Calculated properties

According to r²SCAN+U, Am4Cr3MgO12 (No. 2) has a nearest-neighbour bond length d(Cr–O) of 1.94 Å, a nearest-neighbour bond length d(Mg–O) of 2.00 Å and a nearest-neighbour bond length d(Am–O) of 2.27 Å.

At the PBEsol+DMFT level, CrHfN3W (No. 156) shows a max. long-lived d moment (PM state) of 0.838 Bohr magnetons, a maximum instantaneous local moment of a d shell of 2.104 Bohr magnetons and a quasi-particle mass in units of the bare band mass of 1.711.

At the HSE06 hybrid DFT level, CaPbF6 (Fm-3m) (at 4 GPa) (remark: doubtful: the k-points may have missed a band edge, or a crossing of bands) shows a calculated electronic band gap of 6.3 eV.

According to r²SCAN+rVV10, Au3Bi4Sm3 (No. 220) (at 600 K) has a median speed of heat-carrying phonons of 1.6 km s⁻¹.

At the r²SCAN+rVV10 level, C14H8S4 (P-1) shows a mean Bader charge on carbon atoms of -0.10 e, a mean Bader charge on hydrogen atoms of 0.07 e and a mean Bader charge on sulfur atoms of 0.23 e.

According to r²SCAN+rVV10, Sb3Y2Zr (No. 139) has a bulk modulus of 76 GPa.

At the r2SCAN meta-GGA level, SrNb4O6 (P4/mmm) shows a ħω_ph at 50% of cumulative ρ(77 K) of 21 meV.

According to HSE06 hybrid DFT, CuGdOSe (No. 129) has a highest spin moment of any atom of 6.932 Bohr magnetons.

At the r²SCAN+U level, Mn3O8Sr2 (No. 12) shows a stiffness matrix element C11 of 202 GPa, a stiffness matrix element C12 of 73.1 GPa, a stiffness matrix element C13 of 99.9 GPa, a stiffness matrix element C22 of 223 GPa, a stiffness matrix element C23 of 106 GPa and a stiffness matrix element C33 of 230 GPa.

According to r2SCAN meta-GGA, CaO6RhSb (No. 163) has a plasma frequency ω_p of 0.70 eV, a Fermi-surface rms average of v_F of 1.17 ×10⁵ m/s, a ρλ of 125 ×10⁻¹⁶ Ω m², a smallest principal plasma frequency of 0.34 eV, a Drude plasma energy (maximum over directions) of 0.83 eV and a ρλ product along the best axis of 94.0 ×10⁻¹⁶ Ω m².

At the r2SCAN meta-GGA level, Cs3RbTl2F6 (C2/m) shows an E_hull of 32 meV per atom, a cohesive energy of the solid of 3.53 eV per atom, a mass per unit volume of 5.72 g/cc and a ΔE_f with SOC of -2.475 eV per atom.

According to r2SCAN meta-GGA, Al6Cu3Ni (No. 156) (remark: metallic, and in good metals electrons carry most of the heat) has a bulk-to-shear modulus ratio of 1.64, a P-wave velocity V_P of 6.89 km s⁻¹, a transverse sound velocity of 4.00 km s⁻¹, an average acoustic velocity of 4.44 km s⁻¹, a Debye characteristic temperature of 545 K and a minimum lattice thermal conductivity κ_min of 1.4 W m-1 K-1.